Simulation summary

r2SCAN predicts that Cu2GaSeS2 (space group Cc) has a mean Bader charge (Cu) of 0.58 e, a mean Bader charge (Ga) of 1.17 e, a mean Bader charge (Se) of -0.71 e and a mean Bader charge (S) of -0.82 e.

PET-OMAD-S (machine-learned potential) gives Sc4TiN5 (space group #139) a shear modulus (Hill average) of 174.0 GPa, a Young's modulus (Hill average) of 410.2 GPa, an elastic constant C11 of 442.3 GPa, an elastic constant C12 of 106.5 GPa, an elastic constant C13 of 92.06 GPa and an elastic constant C33 of 450.5 GPa.

r2SCAN+rVV10 predicts that C8H11N5O4 (space group #2) has an energy above hull of 133 meV/atom, a cohesive energy of 4.81 eV/atom and a density of 1.63 g/cm³.

r2SCAN + SOC gives holes in BaSrMgAsP (space group Cmc21) a Seebeck coefficient at 900 K (doping 1e+18 per cm³) of 664 μV/K, a Seebeck coefficient at 900 K (doping 1e+19 per cm³) of 472 μV/K, a Seebeck coefficient at 900 K (doping 1e+20 per cm³) of 280 μV/K and a Seebeck coefficient at 900 K (doping 1e+21 per cm³) of 116 μV/K.

r2SCAN+rVV10 gives Pt2Bi3 (space group #167) a formation energy of -0.2 eV/atom.

r2SCAN gives a (100)-oriented surface of Nb4FeSi (space group #124) (top layer Si, then Nb) a work function of 4.6 eV.

r2SCAN predicts that a (001)-oriented surface of CaNi5Ge3 (space group #127) (top layer Ca, then Ge) has a work function of 2.4 eV.

r2SCAN gives Ce3Ni2Si8 (space group #65) an electrons per atom (filled shells, Si 3p) of 2.7 and a band centre from the Fermi level (filled shells, Si 3p) of -4.12 eV.

HSE06 + SOC predicts that p-type transport in CaMgTe2 (space group #166) has a Seebeck coefficient at 600 K (doping 1e+18 per cm³) of 564 μV/K, a Seebeck coefficient at 600 K (doping 1e+19 per cm³) of 369 μV/K, a Seebeck coefficient at 600 K (doping 1e+20 per cm³) of 188 μV/K and a Seebeck coefficient at 600 K (doping 1e+21 per cm³) of 59 μV/K.

r2SCAN+U predicts that CuSc2GaO6 (space group #73) has a computed least direct gap of 1.05 eV.

HSE06 gives TiCrC2 (space group #160) (remark: without LO-TO splitting) a highest zone-center phonon of 748 cm-1.

HSE06 predicts that Y4N2Se2S (space group C2/m) has an electronic permittivity of 5.89, a refractive index of 2.43, a birefringence of 0.096, a reflectance below the gap of 0.173 and an electronic polarisability of 29.6 Å³ per formula unit.

r2SCAN gives Y2Ti2O7 (yttrium dititanate) (space group #36) a formation energy of -3.6 eV/atom. In experiments on Y2Ti2O7 (Fd-3m), the formation enthalpy is -3874 kJ/mol (298 K).

WC predicts that B3AlP2Sb2 (space group P3m1) has a density of states within about 0.2 eV of the Fermi level of 0.194 states/eV per atom.

r2SCAN gives neutral N at an interstitial site in Ti2Ni (space group #140) (24-atom cell) a largest shift of a host atom of 0.340 Å.

MACE-MPA-0 (machine-learned potential) gives Bi2Sb4O8Se (space group #2) a shear modulus (Hill average) of 9.58 GPa, a Young's modulus (Hill average) of 21.43 GPa, a Poisson's ratio (Hill average) of 0.118, a longitudinal speed of sound in a polycrystal of 1.940 km/s, a transverse speed of sound in a polycrystal of 1.277 km/s and an elastic Debye temperature of 151.0 K.

r2SCAN predicts that Y6As2PS3 (space group C2/m) has a states at the Fermi level of 0.32 per eV per atom.

PBEsol gives Sn3SiO8 (space group C222) a bulk modulus of 168 GPa.

r2SCAN+rVV10 predicts that Sn3S4 (space group C2/m) (remark: without LO-TO splitting) has a highest zone-center phonon of 308 cm-1.

r2SCAN predicts that the Al0.25Ga0.75N/GaN(0001) heterojunction with an interfacial S_N defect (2.85×10¹⁴ per cm²) has a segregation energy (from the interior of GaN) of 0.01 eV, a segregation energy (from the interior of Al0.25Ga0.75N) of -0.17 eV and a partition energy (inside Al0.25Ga0.75N less inside GaN) of 0.18 eV.

r2SCAN gives AuGaSi (space group #12) a resistivity times mean free path along worst axis of 21.3 ×10⁻¹⁶ Ω m².

HSE06 gives Pb on Bi's site in BiSnBS4 (space group P21) a transition level above valence band (+1/-1) of 0.35 eV and a transition level below conduction band (+1/-1) of 1.70 eV.

r2SCAN+rVV10 predicts that Ca3SbP (space group C2/m) has a distance to the next valence band of 0.63 eV.

HSE06 predicts that the B-Zr pair (B_Al–Zr_Al) in wurtzite aluminium nitride (remark: some electrons of B_Al–Zr_Al(-2) may be the host's own; shallow levels aren't counted) has a lowest stable charge of -2 e.

r2SCAN gives Al2O3 (aluminum(III) oxide) (space group #33) an isochoric specific heat at 298 K of 0.776 J/(g K).

r2SCAN predicts that MgNiRuIn (space group #216) has a unscreened plasma energy of free electrons of 4.93 eV, a lowest plasmon of 14.17 eV, a plasmonic quality −ε1/ε2 at 633 nm of 0.28, a sunlight absorbed by an opaque piece of 42 %, a daylight through a 10 nm film of 30 % and a mean interband ε2 from 800 to 2500 nm of 25.

r2SCAN gives Pd5SnSe (space group #123) an electrons per atom (filled shells, Pd 4d) of 9.3, a band centre from the Fermi level (filled shells, Pd 4d) of -3.07 eV, an electrons per atom (filled shells, Sn 5s) of 1.4, a band centre from the Fermi level (filled shells, Sn 5s) of -8.31 eV, an electrons per atom (filled shells, Sn 5p) of 2.5 and a band centre from the Fermi level (filled shells, Sn 5p) of -4.37 eV.

HSE06 gives Pb2TcF8 (space group #12) a computed band gap of 4.2 eV.

BLYP gives Ta2PtPd (space group Cmmm) (+1.5% biaxial strain in the (001) plane) a density of states within about 0.2 eV of the Fermi level of 0.741 states/eV per atom, a mean Fermi velocity of 4.917 10⁵ m/s and a mean in-plane stress, positive in tension of 5.712 GPa.

r2SCAN predicts that Sc5Ru4Pt (space group #123) has a volume of 17 Å³/atom.

r2SCAN predicts that ordered HgS0.75Se0.25 (space group #139) (remark: without LO-TO splitting) has a highest zone-center phonon of 238 cm-1.

r2SCAN gives LiInMo2O8 (lithium indium double molybdate) (space group #15) (remark: without LO-TO splitting) a highest zone-center phonon of 988 cm-1.